DFT results

NiYC [P4_2/mmc, tetragonal] | r2SCAN, quasi-harmonic to first order, at constant pressure, with the electrons' part, if any | Cp(300 K) from r2SCAN 61.2 J/(mol K)
LiCaYF6 [P3] | r2SCAN, quasi-harmonic to first order, at constant pressure, with the electrons' part, if any | Cp(300 K) from r2SCAN 204.3 J/(mol K)
hexagonal magnesium diboride (MgB2) | r2SCAN, quasi-harmonic to first order, at constant pressure, with the electrons' part, if any | Cp(300 K) from r2SCAN 49.5 J/(mol K) [experiment: heat capacity = 11.59 cal/(mol K) (293 K)]
Bi3Ba2 [Immm, orthorhombic] | r2SCAN+rVV10, quasi-harmonic to first order, at constant pressure, with the electrons' part, if any | Cp(300 K) from r2SCAN 130.0 J/(mol K)
AcTeBr [P4/nmm, tetragonal] | r2SCAN, quasi-harmonic to first order, at constant pressure, with the electrons' part, if any | Cp(300 K) from r2SCAN 75.3 J/(mol K)
Th2TiGeO8 [I-4m2] | r2SCAN, quasi-harmonic to first order, at constant pressure | Cp(300 K) from r2SCAN 232 J/(mol K)
Ir2OsRu [R-3, rhombohedral] | r2SCAN, quasi-harmonic to first order, at constant pressure | Cp(300 K) from r2SCAN 98.4 J/(mol K)
Rb4OBr2 [I4/mmm, tetragonal] | r2SCAN, quasi-harmonic to first order, at constant pressure, with the electrons' part, if any | Cp(300 K) from r2SCAN 181.3 J/(mol K)
LiCsCl2 [P4/nmm, tetragonal] | r2SCAN+rVV10, quasi-harmonic to first order, at constant pressure, with the electrons' part, if any | Cp(300 K) from r2SCAN 100.0 J/(mol K)
PbFCl-type lanthanum fluoride selenide (LaSeF) | r2SCAN, quasi-harmonic to first order, at constant pressure | Cp(300 K) from r2SCAN 72.6 J/(mol K)
K2LiGaBi2 [Ibam] | r2SCAN+rVV10, quasi-harmonic to first order, at constant pressure, with the electrons' part, if any | Cp(300 K) from r2SCAN 148.2 J/(mol K)
UTlO3 [Pm-3m, cubic] | r2SCAN, quasi-harmonic to first order, at constant pressure | Cp(300 K) from r2SCAN 111.5 J/(mol K)